r2SCAN+rVV10 gives Ag2 Al1 Ga1 Se4 (I-4) a dν/dP of the highest-wavenumber mode of 7.9 cm-1/GPa, a mode Grüneisen parameter γ(ω_max) of 1.37, a lowest Grüneisen parameter among modes from 50 cm-1 upward of 0.1 and a bulk modulus of elasticity of 61 GPa. DFT (r2SCAN) gives Al2 F16 Sr5 (Ccce) a dν/dP of the highest-wavenumber mode of 7.6 cm-1/GPa, a mode Grüneisen parameter γ(ω_max) of 0.77, a lowest Grüneisen parameter among modes from 50 cm-1 upward of -1.0 and a bulk modulus of elasticity of 69 GPa. DFT (r2SCAN) gives B4 C3 Ni4 Y3 (I4/mmm) a dν/dP of the highest-wavenumber mode of 6.4 cm-1/GPa, a mode Grüneisen parameter γ(ω_max) of 0.90, a lowest Grüneisen parameter among modes from 50 cm-1 upward of 0.6 and a bulk modulus of elasticity of 179 GPa. DFT (r2SCAN) gives B2 MgPd a dν/dP of the highest-wavenumber mode of 4.5 cm-1/GPa, a mode Grüneisen parameter γ(ω_max) of 1.91, a lowest Grüneisen parameter among modes from 50 cm-1 upward of 1.91 and a bulk modulus of elasticity of 104 GPa. DFT (r2SCAN) gives P3 Ti5 (P6_3/mcm) a dν/dP of the highest-wavenumber mode of 4.8 cm-1/GPa, a mode Grüneisen parameter γ(ω_max) of 1.73, a lowest Grüneisen parameter among modes from 50 cm-1 upward of -1.0 and a bulk modulus of elasticity of 156 GPa. DFT (r2SCAN) predicts that Gd2WO6 (P212121) has a dν/dP of the highest-wavenumber mode of 3.8 cm-1/GPa, a mode Grüneisen parameter γ(ω_max) of 0.65, a lowest Grüneisen parameter among modes from 50 cm-1 upward of -0.5 and a bulk modulus of elasticity of 142 GPa. DFT (r2SCAN) gives perovskite NdRhO3 (Pnma) a dν/dP of the highest-wavenumber mode of 6.4 cm-1/GPa, a mode Grüneisen parameter γ(ω_max) of 2.08, a lowest Grüneisen parameter among modes from 50 cm-1 upward of 0.26 and a bulk modulus of elasticity of 199 GPa.